Calculated properties

At the r²SCAN with HSE06 band edges level, Er on Ba's site in BaZnPF (P4/nmm) (in the growth that favours it most) (remark: further charges may be stable) shows a defect formation energy ΔHD,q (q = +1, EF = EV) of -0.17 eV and a defect formation energy ΔHD,q (q = 0, EF = EV) of 1.04 eV. At the r²SCAN+rVV10 with HSE06 band edges level, Al substituting for Mg in MgHgCd₂S₄ (I-42m, tetragonal) (growth conditions giving the lowest defect formation energy) shows a defect formation energy ΔHD,q (q = +1, EF = EV) of -1.56 eV, a defect formation energy ΔHD,q (q = 0, EF = EV) of 0.63 eV and a defect formation energy ΔHD,q (q = -1, EF = EV) of 3.61 eV. At the r²SCAN with HSE06 band edges level, a Ga vacancy defect in La₂GaN₃ (C2/c, monoclinic) (Δμ from equilibrium with the host's decomposition products) (remark: further charges may be stable) shows a defect formation energy ΔHD,q (q = -3, EF = EV) of 7.67 eV. At the r²SCAN with HSE06 band edges level, Eu on Cu's site in CuGeAsS (R3m) (in the growth that favours it most) (remark: further charges may be stable) shows a defect formation energy ΔHD,q (q = +1, EF = EV) of 2.23 eV. According to r²SCAN with HSE06 band edges, F substituting for O in carlfriesite (CaTe₃O₈) (8f site at (0.1, 0.24, 0.12), most favorable growth conditions for the defect) has a defect formation energy ΔHD,q (q = +1, EF = EV) of -1.39 eV, a defect formation energy ΔHD,q (q = 0, EF = EV) of 1.30 eV and a defect formation energy ΔHD,q (q = -1, EF = EV) of 3.17 eV. At the r²SCAN with HSE06 band edges level, Ti on Ca's site in CaTiTeO6 (P312) (in the growth that favours it most) shows a defect formation energy ΔHD,q (q = +2, EF = EV) of -2.50 eV and a defect formation energy ΔHD,q (q = 0, EF = EV) of 3.80 eV. At the r²SCAN with HSE06 band edges level, a P vacancy defect in ordered Ga₀.₂₅Al₀.₇₅P (P-43m, cubic) (growth conditions giving the lowest defect formation energy) (remark: further charges may be stable) shows a defect formation energy ΔHD,q (q = -3, EF = EV) of 10.50 eV. At the r²SCAN+rVV10 with HSE06 band edges level, F on S's site in WMoS4 (P-6m2) (site 2g at 0 0 0.38, in the growth that favours it most) shows a defect formation energy ΔHD,q (q = +1, EF = EV) of 0.92 eV, a defect formation energy ΔHD,q (q = 0, EF = EV) of 1.42 eV and a defect formation energy ΔHD,q (q = -1, EF = EV) of 2.78 eV. At the r²SCAN with HSE06 band edges level, interstitial H in ScAlO3 perovskite (Pnma) (in the growth that favours it most) shows a defect formation energy ΔHD,q (q = +1, EF = EV) of -1.36 eV, a defect formation energy ΔHD,q (q = 0, EF = EV) of 4.31 eV and a defect formation energy ΔHD,q (q = -1, EF = EV) of 8.08 eV. According to r²SCAN with HSE06 band edges, a Ga vacancy defect in luzonite-type In₀.₂₅Ga₀.₇₅P (growth conditions giving the lowest defect formation energy) (remark: further charges may be stable) has a defect formation energy ΔHD,q (q = -3, EF = EV) of 6.19 eV. At the r²SCAN+rVV10 with HSE06 band edges level, Se substituting for Te in CaTe₂ (Pa-3, cubic) (growth conditions giving the lowest defect formation energy) (remark: further charges may be stable) shows a defect formation energy ΔHD,q (q = 0, EF = EV) of 0.46 eV. At the r²SCAN+rVV10 with HSE06 band edges level, antisite Ag on the In sublattice in Ag₂InAlSe₄ (I-4, tetragonal) (growth conditions giving the lowest defect formation energy) (remark: further charges may be stable) shows a defect formation energy ΔHD,q (q = -1, EF = EV) of 1.82 eV and a defect formation energy ΔHD,q (q = -2, EF = EV) of 3.01 eV. At the r²SCAN+rVV10 with HSE06 band edges level, interstitial Sr in Sr₃ScP₃ (P2₁/c, monoclinic) (growth conditions giving the lowest defect formation energy) (remark: further charges may be stable) shows a defect formation energy ΔHD,q (q = +2, EF = EV) of -2.35 eV and a defect formation energy ΔHD,q (q = +1, EF = EV) of -0.62 eV. At the r²SCAN with HSE06 band edges level, Al on Ti's site in Pb4ZrTi3O12 (I4mm) (site 4b at 0 0.5 0.27, in the growth that favours it most) (remark: further charges may be stable) shows a defect formation energy ΔHD,q (q = +1, EF = EV) of 1.57 eV and a defect formation energy ΔHD,q (q = -1, EF = EV) of 1.70 eV. According to r²SCAN with HSE06 band edges, the H interstitial in BaTi₂O₅ (Pnma, orthorhombic) (growth conditions giving the lowest defect formation energy) has a defect formation energy ΔHD,q (q = +1, EF = EV) of -2.15 eV, a defect formation energy ΔHD,q (q = 0, EF = EV) of 1.62 eV and a defect formation energy ΔHD,q (q = -1, EF = EV) of 5.95 eV. At the r²SCAN with HSE06 band edges level, S substituting for As in VRuAs (F-43m, cubic) (growth conditions giving the lowest defect formation energy) (remark: further charges may be stable) shows a defect formation energy ΔHD,q (q = +1, EF = EV) of 0.99 eV and a defect formation energy ΔHD,q (q = 0, EF = EV) of 2.15 eV. According to r²SCAN with HSE06 band edges, N substituting for S in Cu₂HgSiSe₃S (Cm, monoclinic) (growth conditions giving the lowest defect formation energy) has a defect formation energy ΔHD,q (q = 0, EF = EV) of 3.29 eV and a defect formation energy ΔHD,q (q = -1, EF = EV) of 3.34 eV. At the r²SCAN+rVV10 with HSE06 band edges level, Al substituting for Mg in MgZn₂Te₃ (Cc, monoclinic) (growth conditions giving the lowest defect formation energy) shows a defect formation energy ΔHD,q (q = +1, EF = EV) of -1.11 eV and a defect formation energy ΔHD,q (q = -1, EF = EV) of 3.57 eV. According to r²SCAN with HSE06 band edges, antisite F on the S sublattice in BaCuSF (P4/nmm, tetragonal) (growth conditions giving the lowest defect formation energy) (remark: further charges may be stable) has a defect formation energy ΔHD,q (q = +1, EF = EV) of 0.57 eV and a defect formation energy ΔHD,q (q = -1, EF = EV) of 3.35 eV. At the r²SCAN with HSE06 band edges level, a S vacancy defect in Cu₂AlBS₄ (I-4, tetragonal) (growth conditions giving the lowest defect formation energy) shows a defect formation energy ΔHD,q (q = -4, EF = EV) of 14.55 eV. According to r²SCAN with HSE06 band edges, interstitial Se in LaSeF (P6₃/mmc, hexagonal) (growth conditions giving the lowest defect formation energy) (remark: further charges may be stable) has a defect formation energy ΔHD,q (q = +2, EF = EV) of 1.25 eV, a defect formation energy ΔHD,q (q = +1, EF = EV) of 1.90 eV and a defect formation energy ΔHD,q (q = 0, EF = EV) of 2.42 eV. At the r²SCAN with HSE06 band edges level, antisite Zn on the Be sublattice in ZnBeSe₂ (I-42d, tetragonal) (growth conditions giving the lowest defect formation energy) shows a defect formation energy ΔHD,q (q = 0, EF = EV) of 0.13 eV and a defect formation energy ΔHD,q (q = -2, EF = EV) of 7.67 eV. According to r²SCAN with HSE06 band edges, Ge on Sn's site in Heusler Ru2TiSn (Fm-3m) (in the growth that favours it most) has a defect formation energy ΔHD,q (q = 0, EF = EV) of 0.18 eV. According to r²SCAN with HSE06 band edges, Pd vacancy in vysotskite (PdS) (P42/m) (site 4j at 0.47 0.26 0, in the growth that favours it most) has a defect formation energy ΔHD,q (q = +2, EF = EV) of 1.25 eV, a defect formation energy ΔHD,q (q = 0, EF = EV) of 1.99 eV and a defect formation energy ΔHD,q (q = -2, EF = EV) of 3.27 eV. At the r²SCAN with HSE06 band edges level, interstitial H in KAu(IO3)4 (C2) (in equilibrium with the phases into which the crystal would decompose) (remark: further charges may be stable) shows a defect formation energy ΔHD,q (q = +1, EF = EV) of -1.43 eV and a defect formation energy ΔHD,q (q = -1, EF = EV) of 5.21 eV. According to r²SCAN with HSE06 band edges, a Ta vacancy defect in wolframite InTaO₄ (P2/c, monoclinic) (growth conditions giving the lowest defect formation energy) (remark: further charges may be stable) has a defect formation energy ΔHD,q (q = +3, EF = EV) of 4.49 eV, a defect formation energy ΔHD,q (q = +2, EF = EV) of 5.47 eV, a defect formation energy ΔHD,q (q = +1, EF = EV) of 6.65 eV, a defect formation energy ΔHD,q (q = 0, EF = EV) of 7.70 eV, a defect formation energy ΔHD,q (q = -1, EF = EV) of 9.73 eV and a defect formation energy ΔHD,q (q = -2, EF = EV) of 12.56 eV. At the r²SCAN with HSE06 band edges level, a Ca vacancy defect in perovskite CaSnO₃ (growth conditions giving the lowest defect formation energy) (remark: further charges may be stable) shows a defect formation energy ΔHD,q (q = +4, EF = EV) of 2.23 eV, a defect formation energy ΔHD,q (q = +2, EF = EV) of 1.79 eV, a defect formation energy ΔHD,q (q = +1, EF = EV) of 3.39 eV, a defect formation energy ΔHD,q (q = 0, EF = EV) of 4.60 eV, a defect formation energy ΔHD,q (q = -1, EF = EV) of 5.46 eV and a defect formation energy ΔHD,q (q = -2, EF = EV) of 7.20 eV. According to r²SCAN with HSE06 band edges, Fe substituting for Ge in Ag₈GeS₆ (Pna2₁, orthorhombic) (growth conditions giving the lowest defect formation energy) (remark: further charges may be stable) has a defect formation energy ΔHD,q (q = 0, EF = EV) of 0.69 eV, a defect formation energy ΔHD,q (q = -1, EF = EV) of 1.39 eV and a defect formation energy ΔHD,q (q = -2, EF = EV) of 3.41 eV. According to r²SCAN with HSE06 band edges, the H interstitial in MgSiAsP (I2₁2₁2₁, orthorhombic) (growth conditions giving the lowest defect formation energy) has a defect formation energy ΔHD,q (q = +1, EF = EV) of 0.44 eV and a defect formation energy ΔHD,q (q = -1, EF = EV) of 3.10 eV. At the r²SCAN with HSE06 band edges level, Cl substituting for O in Al₂SiO₅ (Pnnm, orthorhombic) (4g site at (0.42, 0.64, 0), under growth conditions most favorable to the defect) shows a defect formation energy ΔHD,q (q = +1, EF = EV) of -1.86 eV, a defect formation energy ΔHD,q (q = 0, EF = EV) of 3.68 eV and a defect formation energy ΔHD,q (q = -1, EF = EV) of 7.51 eV. At the r²SCAN+rVV10 with HSE06 band edges level, Br substituting for Te in InTe (R3m, rhombohedral) (lattice site 3a (0 0 0.28), growth environment most favourable for its incorporation) shows a defect formation energy ΔHD,q (q = +1, EF = EV) of 0.38 eV, a defect formation energy ΔHD,q (q = 0, EF = EV) of 1.18 eV and a defect formation energy ΔHD,q (q = -1, EF = EV) of 1.71 eV. According to r²SCAN with HSE06 band edges, Cu vacancy in chalcopyrite CuGaS2 (I-42d) (in the growth that favours it most) has a defect formation energy ΔHD,q (q = 0, EF = EV) of 0.53 eV and a defect formation energy ΔHD,q (q = -1, EF = EV) of 0.62 eV.